Crystal  Space group  Case  Method  Result
Al3AsO6  R-3  -  r²SCAN+rVV10  net magnetic moment μ 0.00 Bohr magnetons per atom
CsW2N6  Fd-3m, #227  at 5 GPa  PET-MAD-S 1.6 (machine-learned potential)  volume per atom 16.6 Å3/atom